Task: estimate the r2SCAN+D3(BJ) result for Cd1 Mg1 S2 (space group P3m1).
Answer: unit cell volume 94.58 Å³ and number of atoms in the cell 4

Q: What does HSE06 give for strontium tellurite (space group C2/m)?
A: The volume of the unit cell is 3030 Å³, the number of atoms in the cell is 160 and the volume per atom is 18.94 Å³.